Computed values

Formula; Space group; Theory; Unit cell volume (hexagonal axes, 54 atoms) [Å³]
Li11Bi2I5; R3m; r2SCAN+rVV10; 1490